DFT results

## Ti3WGe4Sb4 in P4mm
r²SCAN results
K0: 118 GPa

## Al7Te10 in R32
r2SCAN+rVV10 results
E above hull: 0.0 meV atom⁻¹
atomisation energy per atom: 3.54 eV/atom
crystallographic density Dx: 4.45 g/cm^3
ΔHf (incl. SOC): -0.510 eV/atom

## LaO2 in Fm-3m
optB88-vdW results
atomic volume: 16.0 Å³ per atom

## BSe in P-3m1
r2SCAN+rVV10 results
electron eff. mass (ab plane): 0.33 m_e
c-axis electron effective mass: 0.46 m_e

## AuCu3In(001) in Imma, 19.1 Å slab
r²SCAN results
DOS near EF (about ±0.2 eV): 0.282 states/eV per atom

## Rb2InPuCl6 in P21/c
r2SCAN+rVV10 results
heat of formation: -2.12 eV/atom

## MnAlF5 in Immm
HSE results
crystallographic density Dx: 3.409 g/cm^3
mean nearest-neighbour (NN) spacing: 1.829 Å
unit-cell parameter a: 3.599 Å
b-axis length: 6.306 Å
cell parameter along the c axis: 7.593 Å
Mn-site bond length averaged over the 2 nearest neighbours: 2.019 Å
expt.: MnAlF5 (Ama2): density 3.52 g/cm³ (pycnometry)

## ZrTiCSb in P-6m2
r²SCAN results
mean atoms-in-molecules (AIM) charge on Zr: 1.60 e
mean atoms-in-molecules (AIM) charge on Ti: 1.53 e
mean atoms-in-molecules (AIM) charge on C: -2.14 e
mean atoms-in-molecules (AIM) charge on Sb: -0.99 e

## Mn2VO4(OH) in Pnma
HSE results
magnitude of the largest Mn magnetic moment within atomic spheres: 4.22 Bohr magnetons

## WIrRh2 in Cmcm
PET-OMat-S (machine-learned potential) results
atomic volume: 14.4 Å³ per atom

## CeRh2Si in Cmcm
r²SCAN results
Ce 5d projected DOS at the Fermi level (states/eV per Ce atom): 0.36
Ce 4f projected DOS at the Fermi level (states/eV per Ce atom): 2.60
Rh 4d projected DOS at the Fermi level (states/eV per Rh atom): 0.27
Si 3p projected DOS at the Fermi level (states/eV per Si atom): 0.18

## Mg7Si2B10 in P-6m2
r²SCAN results
atomic volume: 11.2 Å³ per atom

## Sn2GeS4 in P21/c
r2SCAN+rVV10 results
modulus of rigidity (G): 13.2 GPa
tensile modulus: 32.8 GPa
Poisson ratio (ν): 0.25
crystallographic density Dx: 4.17 g/cm^3
bulk modulus: 21.3 GPa
AU: 0.29

## C8H12Cl6N6O2Sn in P-1
HSE results
calculated E_gap: 3.95 eV

## Ti10CrBi4Sb in I422
r²SCAN results
magnetization M: 0.00 μ_B/atom

## RbNpMoO6 in C2/m
HSE results
calculated E_gap: 0.31 eV